DFT results

r2SCAN shifted to the HSE06 gap predicts that Na2PdH6 (No. 225) has a photon energy at which the direct absorption coefficient reaches 10 μm⁻¹ of 4.77 eV, a coefficient of direct absorption for 589 nm light of 0.00 per μm and a photovoltaic efficiency limit of a 0.5 μm film from direct optical transitions of 0.0 %.

r2SCAN shifted to the HSE06 gap gives RaSr3F8 (No. 221) a photon energy at which the direct absorption coefficient reaches 10 μm⁻¹ of 9.17 eV, a coefficient of direct absorption for 589 nm light of 0.00 per μm and a photovoltaic efficiency limit of a 0.5 μm film from direct optical transitions of 0.0 %.